First-principles data

Within r²SCAN with HSE06 band edges, the point defect Pb_Ga in β-gallium sesquioxide in C2/m (4i site, fractional coordinates 0.34, 0, 0.19, growth regime where this defect forms most readily) is found to have a defect formation energy of the 0 charge state for E_F at the valence band edge of 2.34 eV and a defect formation energy of the -1 charge state for E_F at the valence band edge of 5.72 eV.
Within r²SCAN+rVV10 shifted to the HSE06 gap, MgCdSn2P4 in I-4 is found to have a calculated absorption threshold measured from the band-gap energy of 0.08 eV, a lowest photon energy with direct absorption coefficient α_dir ≥ 10 μm⁻¹ of 2.62 eV, a 589 nm absorption coefficient due to k-conserving transitions of 3.8 per μm and an ideal solar cell efficiency η (thickness L = 0.5 μm, direct absorption) of 25.7 %.